DFT results

band alignment (HSE06, as a correction to r2SCAN+rVV10) run on Pb4O3Br2 [Ccce], (111)-oriented surface, against: water (remark: about 0.4 eV less on a face of like energy) finished: margin for making oxygen at pH 7 by HSE06 = 0.26 eV, limiting margin for splitting neutral water by HSE06 at the most stable face = 0.26 eV
band alignment (HSE06, as a correction to r2SCAN+rVV10) run on Ba2ZnTeO6 [Fm-3m], (111)-oriented surface, against: water (remark: about 1.4 eV more on a face of like energy) finished: margin for making oxygen at pH 7 by HSE06 = 0.52 eV